DFT results

formula & symmetry & case & theory & remark & result \\
\hline
CsFeI4 & P2_1/c & - & r2SCAN+U+rVV10 & - & electron mass (along b) 8.9 m_e; electron mass (at 9° from [101]) 31 m_e; electron mass (at 17° from [10−1]) 42 m_e \\
Na4LiBr5 & C2/m & - & r2SCAN+rVV10 & - & energy above hull 8 meV/atom; cohesive energy 3.14 eV/atom; density 3.37 g/cm³ \\
BiNbO4 & Cmc2_1 & under uniaxial strain of +2% in the [100] direction, other dimensions fixed & r²SCAN & - & hole mass (harmonic mean over directions) 1.451 m_e; energy relative to the unstrained cell 5.334 meV/atom; uniaxial stress, positive in tension 6.486 GPa \\
Li7TaO6 & R3 & F on O's site, site 9b at 0.05 0.68 0.09 & r2SCAN with HSE06 band edges & - & unpaired electrons (charge +1) 0.00; unpaired electrons (charge 0) 1 \\
BaCuTeO6 & P312 & - & r²SCAN & - & distance to the next valence band of its spin 0.50 eV \\
Hg6TiV2S6 & R-3 & - & r²SCAN & the magnetic order is undecided & largest atomic moment 1.18 μB; magnetisation 0.08 T; size of the spin polarisation at Fermi level 44 %; lead of parallel spins over the best other order 1 meV per magnetic atom \\
Si2C3 & R3m & P = 2 GPa & WC & - & volume 9 Å³ per atom \\
olivine-type CaMgGeO4 & - & - & r²SCAN & - & volume 13 Å³ per atom \\
ZnIn2S4 & P4_122 & - & r2SCAN+rVV10 & - & shear modulus 27 GPa; Young's modulus 74 GPa \\
Ti2Cr4C3As3 & C2/c & - & r²SCAN & - & formation energy -0.4 eV per atom \\
VMn2Ru3 & P4/mmm & - & r²SCAN & - & interband ε2 (0.5 eV) 58; interband ε2 (0.75 eV) 54; interband ε2 (1 eV) 58; interband ε2 (1.25 eV) 48; interband ε2 (1.5 eV) 42; interband ε2 (2 eV) 40 \\
Y2PtAl & Amm2 & - & HLE17 & - & density of states within about 0.4 eV of the Fermi level 0.973 states/eV per atom \\